1. NbO/AlGaSb2 (110) interface: r²SCAN specific interface energy γ_i -0.34 J/m2
2. hexagonal Zn3Ca4F14 (space group P-62m): r²SCAN NLO coefficient d_powder 0.13 pm/V, maximum SHG coefficient d for parallel pump and harmonic polarizations 0.18 pm/V, Miller's delta 0.049 pm/V
3. TiWVC3 (space group P3m1), +1% biaxial strain in the (10-10) plane: r²SCAN lowest zone-centre optic mode frequency (negative when imaginary) 95.34 cm⁻¹
4. MgMoN2 (space group P63/mmc), Pt substituting for Mo, 1 in 8: r²SCAN lattice parameter along the a axis 2.940 angstrom, cell parameter along the c axis 10.50 angstrom, average of the 6 shortest interatomic distances from the doping site 2.237 angstrom, volume change per atom 2.084 %
5. YNb0.65Ta0.35O4 (space group C2/c), random alloy: HSE theoretical band gap including spin-orbit coupling 5.28 eV, theoretical E_g (direct) 5.52 eV, theoretical bowing constant of the band gap 0.64 eV
6. tetragonal BiIn3Pd4Ba2 (space group P-4m2): r²SCAN volume 25 A^3/atom
7. rhombohedral Rb3TeO3F3 (space group R3), at the lattice parameters of Cs3TeO3F3: GGA-PBEsol (remark: without LO-TO splitting) top zone-centre optical mode 722 cm⁻¹
8. Na4Ga3Si3O12Cl (space group P-43n): r2SCAN + SOC spin splitting ΔE_VB 0.00 meV, spin-orbit-induced spin splitting in the conduction band 0.00 meV